DFT results

Calculations on ordered MnGa<sub>0.2</sub>Al<sub>0.8</sub> [P4/mmm] with r²SCAN yield a theoretical density of 5.415 g/cm³, a mean NN distance of 2.618 Å, an a of 3.042 Å, a lattice constant c of 14.99 Å and an average nearest-neighbor distance at the 8-coordinate Mn site of 2.622 Å.

Calculations on Ba1 S4 Y2 [Pnma] with r2SCAN+rVV10 yield a theoretical density of 4.13 g/cm³, a ΔE vs. competing phases of -78 meV/atom and an atomization energy per atom of 5.83 eV/atom. Experiment gives it a density of 4.03 g/cm³ (CaFe2O4 type, X-ray density).

Calculations on Ag1 Au1 Pt8 [P2/m] with r²SCAN yield a theoretical density of 19.82 g/cm³, a mean NN distance of 2.775 Å, an a of 4.821 Å, a b-axis length of 2.775 Å, a lattice constant c of 11.79 Å and a cell angle beta (conventional cell) of 97.94 deg.

With r2SCAN+rVV10, we obtain for amorphous Hf65Al35 oxide (remark: a learned potential made the glass) a density (d) of 7.683 g/cm³, a Young's modulus E of 155.850 GPa, an average number of nearest neighbors per cation of 5.749, an average bond length d<sub>avg</sub> of 2.020 Å and a formation energy E<sub>f</sub> of -3.564 eV/atom.